Computed values

- CsPtS2 (Cmcm): r2SCAN+rVV10 Cs 5p electron count per atom (filled states) 6.0, barycentre of the filled part of the Cs 5p band referenced to the valence band edge Ev -8.17 eV, Pt 5d electron count per atom (filled states) 8.4, barycentre of the filled part of the Pt 5d band referenced to the valence band edge Ev -3.02 eV, S 3p electron count per atom (filled states) 4.7, barycentre of the filled part of the S 3p band referenced to the valence band edge Ev -2.68 eV
- C2H6KO6P (P21/c): r2SCAN+rVV10 P 3p electron count per atom (filled states) 1.3, barycentre of the filled part of the P 3p band referenced to the valence band edge Ev -4.63 eV, O 2p electron count per atom (filled states) 4.9, barycentre of the filled part of the O 2p band referenced to the valence band edge Ev -2.72 eV